DFT results

Ge24Te21Se55 glass by r2SCAN+rVV10 (remark: a learned potential made the glass) => vibrational contribution to the entropy at 300 K 5.12 k_B per atom, zero-point energy (ZPE) 25.8 meV atom⁻¹
monoclinic MoSn2S4Se2 in C2/m, -2% equibiaxial strain in (001) by PBEsol+DMFT => Sommerfeld coefficient γ 52.848 mJ/(mol K²)
CoBr3 in C2/m by r2SCAN+U+rVV10 => energy above hull (E_hull) 151 meV atom⁻¹, DOS at the Fermi level 0.84 per eV per atom, Sommerfeld parameter γ from the bare DOS at EF 7.92 mJ/(mol K²), calculated density 4.86 g/cm^3
orthorhombic Ta5P3 in Pnma by r²SCAN => energy above hull (E_hull) 32 meV atom⁻¹, cohesive energy per atom 7.08 eV atom⁻¹, DOS at the Fermi level 0.47 per eV per atom, Sommerfeld parameter γ from the bare DOS at EF 8.88 mJ/(mol K²), calculated density 13.35 g/cm^3, DFT+SOC formation energy -0.841 eV atom⁻¹
monoclinic NaZn(CO3)(OH) in Pc by r²SCAN => vibrational entropy at 50 K 12.8 J/(mol K), vibrational entropy at 100 K 44.0 J/(mol K), vibrational entropy at 200 K 101.6 J/(mol K), vibrational entropy at 298 K 147.2 J/(mol K), vibrational entropy at 600 K 248.8 J/(mol K), vibrational entropy at 1000 K 336.0 J/(mol K)
rock-salt LaSe by r2SCAN+rVV10 => energy above hull (E_hull) 0.0 meV atom⁻¹, cohesive energy per atom 5.74 eV atom⁻¹, DOS at the Fermi level 0.62 per eV per atom, Sommerfeld parameter γ from the bare DOS at EF 2.92 mJ/(mol K²), calculated density 6.44 g/cm^3 [measured: cohesive energy = 1062 kJ/mol (extrapolated to 0 K from high temperature, Knudsen effusion mass spectrometry), Sommerfeld coefficient = 4.4 mJ/(mol K²) (NaCl type, separated from specific heat at medium temperatures)]
trigonal In6Rh2Pt in P-3m1 by PBEsol+DMFT => Sommerfeld coefficient γ 11.106 mJ/(mol K²)
rhombohedral Zr2InN in R-3m by PBEsol => lowest zone-center optical phonon frequency (negative if imaginary) 90.03 cm⁻¹, αV/3 (300 K) 8.160 10⁻⁶/K, Grüneisen constant γ at 300 K 1.622, molar heat capacity at constant pressure and 300 K 89.20 J/(mol K), entropy (298.15 K) 111.28 J/(mol K)
hexagonal Zr5AgBi3 in P6_3/mcm by r²SCAN => energy above hull (E_hull) 0.0 meV atom⁻¹, cohesive energy per atom 4.67 eV atom⁻¹, DOS at the Fermi level 0.46 per eV per atom, Sommerfeld parameter γ from the bare DOS at EF 9.72 mJ/(mol K²), calculated density 9.74 g/cm^3, DFT+SOC formation energy -0.396 eV atom⁻¹
triclinic MnPO3F·2H2O in P-1 by r2SCAN+U+rVV10 => heat capacity Cv at 50 K 30 J/(mol K), heat capacity Cv at 100 K 76 J/(mol K), heat capacity Cv at 200 K 137 J/(mol K), heat capacity Cv at 298 K 174 J/(mol K), heat capacity Cv at 600 K 227 J/(mol K), heat capacity Cv at 1000 K 254 J/(mol K)
HfRuCoAl in F-43m by r²SCAN => lowest zone-center optical phonon frequency (negative if imaginary) 202.4 cm⁻¹, αV/3 (300 K) 6.805 10⁻⁶/K, Grüneisen constant γ at 300 K 1.577, molar heat capacity at constant pressure and 300 K 91.92 J/(mol K), entropy (298.15 K) 107.92 J/(mol K)
rhombohedral NiTe in R-3m, -2% strain applied along the [1-100] axis by PBEsol+DMFT => Sommerfeld coefficient γ 3.976 mJ/(mol K²)
monoclinic K3Zn2PtO6 in C2/m by r²SCAN => energy above hull (E_hull) 46 meV atom⁻¹, cohesive energy per atom 3.67 eV atom⁻¹, DOS at the Fermi level 0.43 per eV per atom, Sommerfeld parameter γ from the bare DOS at EF 12.1 mJ/(mol K²), calculated density 5.82 g/cm^3, DFT+SOC formation energy -1.334 eV atom⁻¹
monoclinic Ca3PaN4 in P2/c by r²SCAN => energy above hull (E_hull) 74 meV atom⁻¹, cohesive energy per atom 5.37 eV atom⁻¹, DOS at the Fermi level 0.48 per eV per atom, Sommerfeld parameter γ from the bare DOS at EF 9.12 mJ/(mol K²), calculated density 5.56 g/cm^3, DFT+SOC formation energy -1.430 eV atom⁻¹
orthorhombic YMnSi in Pnma by r²SCAN => energy above hull (E_hull) 16 meV atom⁻¹, cohesive energy per atom 4.66 eV atom⁻¹, DOS at the Fermi level 0.79 per eV per atom, Sommerfeld parameter γ from the bare DOS at EF 5.61 mJ/(mol K²), calculated density 4.96 g/cm^3
orthorhombic Sc6PdGa2 in Immm by r²SCAN => energy above hull (E_hull) 54 meV atom⁻¹, cohesive energy per atom 4.30 eV atom⁻¹, DOS at the Fermi level 0.59 per eV per atom, Sommerfeld parameter γ from the bare DOS at EF 12.60 mJ/(mol K²), calculated density 4.54 g/cm^3
L12 TiIr3 in Pm-3m by PBEsol+DMFT => Sommerfeld coefficient γ 6.960 mJ/(mol K²)
CaNi2Al9 in I41/amd by r²SCAN => energy above hull (E_hull) 33 meV atom⁻¹, cohesive energy per atom 3.98 eV atom⁻¹, DOS at the Fermi level 0.32 per eV per atom, Sommerfeld parameter γ from the bare DOS at EF 9.0 mJ/(mol K²), calculated density 3.47 g/cm^3
BaRhZn2 in R3m by r²SCAN => energy above hull (E_hull) 15 meV atom⁻¹, cohesive energy per atom 2.99 eV atom⁻¹, DOS at the Fermi level 0.46 per eV per atom, Sommerfeld parameter γ from the bare DOS at EF 4.28 mJ/(mol K²), calculated density 6.52 g/cm^3
82.4SiO2-17.6Na2O glass (mol%) by r2SCAN+rVV10 (remark: a learned potential made the glass) => vibrational contribution to the entropy at 300 K 2.02 k_B per atom, zero-point energy (ZPE) 93.9 meV atom⁻¹
58.5SiO2-17Al2O3-24.6HfO2 glass (mol%) by r2SCAN+rVV10 (remark: a learned potential made the glass) => vibrational contribution to the entropy at 300 K 1.84 k_B per atom, zero-point energy (ZPE) 93.1 meV atom⁻¹
MnS2 in P-3m1 by r2SCAN+rVV10 => heat capacity Cv at 50 K 9.3 J/(mol K), heat capacity Cv at 100 K 30.3 J/(mol K), heat capacity Cv at 200 K 56.7 J/(mol K), heat capacity Cv at 298 K 65.7 J/(mol K), heat capacity Cv at 600 K 72.3 J/(mol K), heat capacity Cv at 1000 K 73.8 J/(mol K) [measured: MnS2 (hauerite (pyrite type), Pa-3): heat capacity = 16.77 cal/(mol K) (single crystal, 300 K, calorimetry)]
triclinic Mg4GaSn2 in P1 by r²SCAN => energy above hull (E_hull) 160 meV atom⁻¹, cohesive energy per atom 2.38 eV atom⁻¹, DOS at the Fermi level 0.30 per eV per atom, Sommerfeld parameter γ from the bare DOS at EF 4.90 mJ/(mol K²), calculated density 4.15 g/cm^3, DFT+SOC formation energy -0.069 eV atom⁻¹
orthorhombic Sc3GeS2 in Immm by r²SCAN => energy above hull (E_hull) 0.0 meV atom⁻¹, cohesive energy per atom 5.41 eV atom⁻¹, DOS at the Fermi level 0.29 per eV per atom, Sommerfeld parameter γ from the bare DOS at EF 4.14 mJ/(mol K²), calculated density 3.99 g/cm^3
monoclinic Mn2AuSe4 in C2/m by r²SCAN => energy above hull (E_hull) 59 meV atom⁻¹, cohesive energy per atom 3.39 eV atom⁻¹, DOS at the Fermi level 0.29 per eV per atom, Sommerfeld parameter γ from the bare DOS at EF 4.76 mJ/(mol K²), calculated density 6.08 g/cm^3, DFT+SOC formation energy -0.529 eV atom⁻¹
trigonal Hf3Ta2NbN6 in P3m1 by PBEsol+DMFT => Sommerfeld coefficient γ 8.71 mJ/(mol K²)
rhombohedral Sr2Cu5Au12 in R-3m by r²SCAN => energy above hull (E_hull) 36 meV atom⁻¹, cohesive energy per atom 3.66 eV atom⁻¹, DOS at the Fermi level 0.27 per eV per atom, Sommerfeld parameter γ from the bare DOS at EF 12.2 mJ/(mol K²), calculated density 13.7 g/cm^3, DFT+SOC formation energy -0.294 eV atom⁻¹
gibbsite Al(OH)3 in P21/c by r2SCAN+rVV10 => vibrational entropy at 50 K 2.1 J/(mol K), vibrational entropy at 100 K 9.8 J/(mol K), vibrational entropy at 200 K 35.7 J/(mol K), vibrational entropy at 298 K 63.7 J/(mol K), vibrational entropy at 600 K 138.6 J/(mol K), vibrational entropy at 1000 K 207.9 J/(mol K) [measured: standard entropy = 33.51 cal/(mol K) for Al2O3(H2O)3 (298 K)]
tetragonal Ba2PtGaO2 in P4/nmm by r2SCAN, harmonic, at constant volume => harmonic heat capacity CV at 298 K (r2SCAN) 139.8 J/(mol K)
rhombohedral LiVO3 in R3c by a learned potential, harmonic, at constant volume, without any electrons' part, on a structure that the potential relaxed and DFT didn't => lattice specific heat Cv at 298 K (harmonic phonons, ML potential) 89.5 J/(mol K)
trigonal VTa3CN3 in P3m1, cell parameters taken from VW3CN3 by PBEsol+DMFT => Sommerfeld coefficient γ 7.320 mJ/(mol K²)
tetragonal CoRuS2 in P-4m2 by r2SCAN+rVV10 => energy above hull (E_hull) 189 meV atom⁻¹, cohesive energy per atom 4.83 eV atom⁻¹, DOS at the Fermi level 0.33 per eV per atom, Sommerfeld parameter γ from the bare DOS at EF 3.12 mJ/(mol K²), calculated density 5.54 g/cm^3